Calculated properties

When Cu6O8Y (Fm-3m) is calculated with DFT-r2SCAN, the states at the Fermi level per eV per atom of its element (Y 4d) is 0.005, the states at the Fermi level per eV per atom of its element (Cu 3d) is 0.094 and the states at the Fermi level per eV per atom of its element (O 2p) is 0.080.
We ran DFT-r2SCAN on Ag2AuMg (I-4m2) and found that its electrons per atom (filled shells, Ag 4d) is 9.9, its band centre from the Fermi level (filled shells, Ag 4d) is -5.06 eV, its electrons per atom (filled shells, Au 5d) is 9.8 and its band centre from the Fermi level (filled shells, Au 5d) is -4.73 eV.